Calculated properties

When orthorhombic Ba₂PdPt₂ (Immm, No. 71) is calculated with r2SCAN, the Ba-site Vzz is -10.4 ×10²¹ V/m², the barium electric field gradient (EFG) asymmetry parameter is 0.76, the size of the Ba NMR quadrupolar coupling CQ is 59.4 MHz, the highest nuclear quadrupole resonance frequency of barium is 32.5 MHz, the Pd-site Vzz is 9.74 ×10²¹ V/m² and the palladium electric field gradient (EFG) asymmetry parameter is 0.90.
We ran HSE06 on rhombohedral Na₂N₂F (R3̄m, No. 166) and found that its calculated VBM–CBM gap is 0.0 eV.